Computed values

SrAlON [Pca21] | r2SCAN meta-GGA | formation enthalpy -2.21 eV per atom
tetragonal FeCo8 [I4/mmm, No. 139] | r2SCAN meta-GGA | formation enthalpy -0.01 eV per atom
WSiO4 [Pmmm], Pmm2 order with 50% unlike pairs | DFT (PBEsol) | formation enthalpy -2.22 eV per atom
rhombohedral Pb3ZnSTe3 [R3m, No. 160] | TPSS (remark: doubtful: it includes the strain energy of another functional's geometry) | formation enthalpy -0.36 eV per atom